Computed values

Compound & Symmetry & Case & Method & Result \\
\hline
ordered AlSiSb$_{0.5}$P$_{0.5}$ & Pc & SL with (m, n) = (2, 2) & DFT-HSE06 & CBM effective mass 0.35 m0 \\
intermetallic Pd$_{2}$Cd & C2/m & - & BEEF-vdW & formation energy from the elements -0.3 eV atom⁻¹ \\
monoclinic hafnium oxide & - & Lu on the Hf site next to Y on the Hf site & DFT-r2SCAN & metastable (0/−) thermodynamic transition level above the valence band edge 0.31 eV; metastable (−/2−) thermodynamic transition level above the valence band edge 0.25 eV \\
lead iron fluoride (PbFeF$_{5}$) & C2/c & - & r²SCAN+U & E$_{hull}$ 35 meV/atom; mass per unit volume 5.32 g/cm3; formation energy per atom including spin-orbit coupling -2.536 eV atom⁻¹ \\
BiIn2Se4I & Pnma & (001) surface & r²SCAN+rVV10 & surface ionisation energy 5.7 eV \\
PtSeTe/Mo$_{x}$W$_{1-x}$Se$_{2}$ (x = 0.25) van der Waals heterostructure & - & - & HSE06 with r²SCAN's spin-orbit shift & computed energy gap of Mo$_{0.25}$W$_{0.75}$Se$_{2}$ 1.741 eV; computed energy gap of PtSeTe 1.131 eV \\
Zr3C2N & C2/c & - & DFT-r2SCAN & spectral reflectance R(λ) at 450 nm 34 %; spectral reflectance R(λ) at 550 nm 28 %; spectral reflectance R(λ) at 633 nm 24 %; spectral reflectance R(λ) at 650 nm 24 % \\
lutetium aluminum garnet (LuAG) & - & neutral missing Lu atom, Lu-rich chemical potentials & DFT-r2SCAN & energy of formation with atoms fixed at their unrelaxed positions 15.78 eV; variation of the total magnetic moment 3 Bohr magnetons \\